Q: What does r2SCAN+rVV10 give for amorphous Si66C34 at 2.531 g/cm³ (remark: a learned potential made the glass)?
A: The pressure is -5.8 GPa.

Task: estimate the r2SCAN+rVV10 result for melt-quenched amorphous SiC1.515N0.515 (2.460 g/cm3) (remark: a learned potential made the glass).
Answer: pressure -3.6 GPa

Task: estimate the r2SCAN+rVV10 result for melt-quenched amorphous B0.116C0.884:H (14 at.% H, 1.926 g/cm3) (remark: a learned potential made the glass).
Answer: pressure 0.4 GPa